Calculated properties

At the r²SCAN level, hexagonal ordered Na₀.₅Li₀.₅BC [P6̄m2] (+3% uniaxial strain along [0001]) shows a mean transverse strain ε_trans of 0.007 %.
According to GGA-PBEsol, zircon GdVO₄ (+0.5% uniaxial strain along [110]) has a mean transverse strain ε_trans of -0.211 %.
According to HSE, AgGaO2 [I-42d] (+2.4% uniaxial strain along [110]) has a mean transverse strain ε_trans of -1.040 %.
According to GGA-PBEsol, rhombohedral ThBi [R3̄m] (-2% uniaxial strain along [0001]) has a mean transverse strain ε_trans of 1.062 %.
At the r²SCAN level, trigonal ordered LiTaSe₀.₅S₁.₅ [P3m1] (-0.75% uniaxial strain along [1-100]) shows a mean transverse strain ε_trans of 0.158 %.
According to r2SCAN+rVV10, Ti2SnS3Se3 [P3m1] (-0.5% uniaxial strain along [1-100]) has a mean transverse strain ε_trans of 0.127 %.
At the r²SCAN level, tetragonal LaNiGa₃ [I4mm] (-0.75% uniaxial strain along [001]) shows a mean transverse strain ε_trans of 0.267 %.
According to r²SCAN, tetragonal SrIrGe₃ [I4mm] (-0.75% uniaxial strain along [110]) has a mean transverse strain ε_trans of 0.206 %.
At the r²SCAN level, trigonal Mg₂SiO₄ [P3̄m1] (-1.5% uniaxial strain along [1-100]) shows a mean transverse strain ε_trans of 0.391 %.